{"formula": "Cu2MgSiTe4", "sg": "I-4, No. 82", "xc": "PBEsol", "energy of formation [eV per atom]": -0.22}